{"compound": "V2MoPt8", "space_group": "C2/m", "method": "DFT-r2SCAN", "states at Fermi level with spin-orbit coupling [per eV per atom]": 0.73}